DFT results

Ta₃N₅ (110)/TiO₂ (112) [I4₁/amd] interface, coincidence cell 3 by r2SCAN+rVV10 -> work of separation 1.38 J m⁻², minimum interfacial distance 1.90 Å, interface dipole Δ -0.665 eV
strontium gold bismuth oxide (Sr₂AuBiO₆) (space group #12), -0.8% biaxial strain in the (010) plane by DFT-PBEsol -> minimum optical phonon frequency ω_min at the Γ point (imaginary modes negative) 70.20 cm⁻¹, mean clamped-ion dielectric constant 5.522, long-wavelength refractive index n∞ averaged over polarisation directions 2.350
intermetallic La₃In₂Al (space group #164) by DFT-r2SCAN -> plasma energy ħω_p 2.95 eV, rms band velocity at the Fermi level 5.41 ×10⁵ m/s, product of electrical resistivity ρ and carrier mean free path λ 36.4 ×10⁻¹⁶ Ω m², smallest principal plasma frequency 2.60 eV, ħω_p (max) 3.11 eV, product of resistivity and electron mean free path along the most favourable axis 31.6 ×10⁻¹⁶ Ω m²
barium iridium oxide (BaIrO₄) (space group #2) by DFT-r2SCAN (remark: has imaginary modes) -> frequency of the most unstable phonon mode -65 cm⁻¹, phonon cut-off frequency ν_max 802 cm⁻¹
C₁₀H₁₃Cl₃N₄Ni (space group #9) by r2SCAN+rVV10 shifted to the HSE06 gap -> photon energy at which the direct absorption coefficient reaches 1 μm⁻¹ 3.44 eV, theoretical offset of the absorption onset above the band gap 0.34 eV, photon energy at which the direct absorption coefficient reaches 10 μm⁻¹ 4.67 eV, α at 589 nm (direct transitions only) 0.00 per μm, photovoltaic efficiency limit of a 0.5 μm film from direct optical transitions 1.4 %
cadmium thorium fluoride (CdThF₆) (space group #225) by DFT-r2SCAN -> ΔE(VB1–VB2) 0.00 eV
copper cadmium fluoride (CuCdF₄) (space group #140) by DFT-r2SCAN -> hole effective mass in the ab plane 25 mₑ
intermetallic La₆ZnIn₅ (space group #65) by DFT-r2SCAN -> interband ε2 at 3 eV 9.6, interband ε2 at 5 eV 5.3